DFT results

Within r2SCAN, NaYF4 (sodium yttrium fluoride) in P4/mmm, #123 is found to have an energy above hull of 19 meV/atom, a cohesive energy of 5.44 eV/atom and a density of 3.99 g/cm³. When NaYF4 (β, fluorite structure, Fm-3m) is measured, the density is 3.87 g/cm³ (298 K).

HgC4N2H4Br2 in Imma, #74 was studied in r2SCAN+rVV10, where its energy above hull equals 300 meV/atom, its cohesive energy equals 4.17 eV/atom, its density equals 4.01 g/cm³ and its formation energy with spin-orbit coupling equals -0.054 eV/atom.